formula & space group & theory & remark & result \\
\hline
magnesium thioaluminate & Pc, #7 & r2SCANh & - & magnetic moment 0.00 μB/formula unit \\
Ag2MnSbS4 & I-42m & DFT-HSE06 & another spin order may be lower & total spin moment per formula unit 4.01 μB \\
B$_{2}$OS$_{2}$ & P$\bar{3}$m1, #164 & DFT-HSE06 & - & total spin moment 0.00 μB per formula unit \\
neptunium disilicide & I4$_{1}$/amd, #141 & DFT-PBEsol & - & magnetic moment 0.00 μB per formula unit \\
CoMn & P4/mmm, #123 & LAK & other calculations of this phase find no net moment & magnetic moment 1.78 μB/formula unit \\
As$_{5}$Bi$_{3}$CaGe$_{3}$O$_{24}$ & P3, #143 & DFT-r2SCAN & - & total spin moment 0.00 μB/formula unit \\
orthorhombic cesium tin bromide & - & DFT-r2SCAN & - & magnetic moment per formula unit 0.00 μB \\
AlLa$_{2}$Se$_{5}$ & Cm, #8 & r2SCAN+rVV10 & - & magnetic moment per formula unit 0.00 μB \\
PTe$_{2}$Zr$_{2}$ & R$\bar{3}$m, #166 & r2SCAN+rVV10 & - & net moment per formula unit 0.00 μB \\
GaMo$_{3}$NZn$_{2}$ & Fd$\bar{3}$m, #227 & DFT-r2SCAN & - & total spin moment per formula unit 0.00 μB \\
BaCu$_{2}$Zn$_{3}$ & Cmcm, #63 & DFT-r2SCAN & - & total magnetic moment 0.00 μB/formula unit \\
MoIn26P26Cl & R3m & r2SCAN+rVV10 & - & magnetic moment 0.00 μB/formula unit \\